Computed values

r²SCAN predicts that the (0001) face of In<sub>6</sub>ReO<sub>12</sub> (R-3) has a work function of 4.68 eV.

OFR2 gives AuSnSb (F-43m) a density of states within about 0.2 eV of the Fermi level of 0.356 states/eV per atom and a mean Fermi velocity of 6.258 10⁵ m/s.

GGA-PBEsol gives Au<sub>2</sub>Al (Cmc2<sub>1</sub>) a resistivity at 300 K of 11.5 μΩ cm. In experiments on Au2Al (phase not stated), the resistivity is 13.1 μΩ cm.

r²SCAN predicts that the (001) face of Fe<sub>4</sub>Ni<sub>5</sub> (I4/mmm) has a work function of 4.44 eV.

r2SCAN+U predicts that Ba<sub>2</sub>GdUO<sub>6</sub> (Fm-3m) has an electron effective mass of 2.50 m_e.

r2SCAN+rVV10 gives Cs<sub>2</sub>CuPuBr<sub>6</sub> (C2/m) a volume of 34.2 Å³/atom.

r²SCAN gives La<sub>2</sub>MgZn<sub>4</sub>Al<sub>3</sub> (P-4m2) a quadrupole coupling size (Mg) of 3.49 MHz and a highest NQR line (Mg) of 1.05 MHz.

HSE06+D3 predicts that ordered Hf<sub>0.75</sub>Zr<sub>0.25</sub>S<sub>2</sub> (R-3m) (uniaxial strain ε = +2.4% along [1-100]) has a mean transverse strain of -0.468 %.

r²SCAN gives BaZn(SeO<sub>4</sub>)<sub>2</sub> (R-3) (evaluated at temperature T = 300 K) a cubic forces at classical thermal displacements percent of harmonic of 15, a four phonon percent of heat carrying phonons scattering of 10 and a tunnelling percent of conductivity of 16.

GGA-PBEsol predicts that Ti<sub>2</sub>TaMo (P4/mmm) has a formation energy of 0.01 eV/atom.

r²SCAN gives Ca<sub>2</sub>BiI (Imma) an electron effective mass of 0.36 m_e.

r²SCAN gives BaPdInSn<sub>2</sub> (I4mm) an interband ε2 (3 eV) of 12 and an interband ε2 (5 eV) of 5.7.